| compound | space group | functional | result |
|---|---|---|---|
| NiSb2O4 | P42/mbc, no. 135 | r2SCAN+U with independent particles and r2SCAN+U's gap, at 589 nm | birefringence at 589 nm (if below the direct band gap) 0.071; refractive index at 589 nm (for photon energies below the direct gap) 2.36 |
| Zn7Al2(Br2)2(OH)14Cl2F4 | P-1, no. 2 | r2SCAN+rVV10 with independent particles and HSE06's gap, at 589 nm | birefringence at 589 nm (if below the direct band gap) 0.948 |